Simulation summary

- Al2Ga4Sb3As3 (010) [No. 8], thickness t = 18.8 Å: PET-OMAD-S+D3(BJ) (machine-learned potential) specific surface energy 0.82 J m-2
- ZnZr (210) [No. 221]: r²SCAN specific surface energy 2.01 J m-2
- Mg2LaGe2 (110) [No. 123]: r²SCAN specific surface energy 1.00 J m-2
- Pt2Ge [Pnma], (001) surface: r²SCAN specific surface energy 1.31 J m-2
- AuGa [Pnma], (001) surface, 12.9 Å film: MACE-MPA-0 (machine-learned potential) specific surface energy 0.61 J m-2
- hexagonal Na3Sb (0001), thickness t = 9.5 Å: SCAN (remark: doubtful: it includes the strain energy of another functional's geometry) specific surface energy 0.30 J m-2
- ordered W0.5Mo0.5 (001) [No. 74], thickness t = 13.3 Å: PBEsol specific surface energy 3.34 J m-2
- SrZnO2 [Pnma], (102) surface: r2SCAN+rVV10 specific surface energy 1.35 J m-2
- In3Mg (100) [No. 139], thickness t = 4.6 Å: r²SCAN specific surface energy 0.57 J m-2
- PdMgLi (010) [No. 55]: r²SCAN specific surface energy 0.63 J m-2
- YPd2Bi [Fm-3m], (331) surface: r²SCAN specific surface energy 0.96 J m-2
- Ti3Pt [Pm-3m], (111) surface: r²SCAN specific surface energy 2.10 J m-2
- Cu2LaGe2 (112) [No. 139]: r2SCAN+rVV10 specific surface energy 1.44 J m-2
- Ti5CN4 (010) [No. 71], thickness t = 4.3 Å: SevenNet-0 (machine-learned potential) specific surface energy 1.54 J m-2
- AgLaSi (103) [No. 109]: r2SCAN+rVV10 specific surface energy 1.29 J m-2
- Ni2Pt3Be3 [P4/mmm], (103) surface, no spin: PBE specific surface energy 1.97 J m-2
- Al3AsSb2 (010) [No. 44], thickness t = 12.7 Å: LDA specific surface energy 0.71 J m-2
- GaInAsSb (11-20) [No. 156], thickness t = 8.7 Å: PBE specific surface energy 0.23 J m-2
- PdCo3 (100) [No. 44], thickness t = 6.4 Å: MACE-MPA-0 (machine-learned potential) specific surface energy 2.00 J m-2
- ordered Mg0.5Zn0.5O (11-20) [No. 160], thickness t = 8.1 Å: r²SCAN specific surface energy 1.33 J m-2
- stishovite (SiO2) [P42/mnm], (001) surface, 9.4 Å film: PBEsol specific surface energy 2.93 J m-2; vs expt.: SiO2 (amorphous): mean surface energy = 0.259 J/m² (296 K, surface in air, HF solution calorimetry)
- SrCCl (001) [No. 12]: r2SCAN+rVV10 specific surface energy 0.23 J m-2
- CsNiCl3-type CdCsBr3 (10-10), thickness t = 6.6 Å: PET-OMat-S (machine-learned potential) specific surface energy 0.05 J m-2
- Pb2CaO5 (001) [No. 15]: r2SCAN+rVV10 (remark: perhaps lowered by a distortion) specific surface energy 0.76 J m-2
- theta-Al2O3 (100) [No. 12], thickness t = 11.5 Å: PBEsol specific surface energy 0.76 J m-2; vs expt.: Al2O3 (phase not stated): mean surface energy = 0.905 J/m² (polycrystal)
- ZrCaO3 (01-12) [No. 148]: r2SCAN+rVV10 specific surface energy 1.35 J m-2
- U2HgO7 (11-26) [No. 166]: r2SCAN+rVV10 specific surface energy 0.94 J m-2
- FeSbS [P21/c], (001) surface, no spin: r2SCAN+rVV10 specific surface energy 1.36 J m-2
- HgTe (100) [No. 119], thickness t = 14.7 Å: LDA (remark: doubtful: it includes the strain energy of another functional's geometry) specific surface energy 0.29 J m-2
- LaRhSi [P213], (110) surface: r2SCAN+rVV10 specific surface energy 1.55 J m-2
- half-Heusler BiPdY (100): r²SCAN specific surface energy 1.03 J m-2
- BiNiTi (311) [No. 216]: r2SCAN+rVV10 specific surface energy 1.26 J m-2